formula, space group, functional, result
trigonal SbAl4BAs6, P3m1, r²SCAN, volume of the unit cell (Z = 1) 275.0 Å³
trigonal strontium magnesium rhodium germanide SrMgRh2Ge2, P-3m1, PET-OMat-S (machine-learned potential), volume of the unit cell (6 atoms) 118.7 Å³; volume per atom 19.78 Å³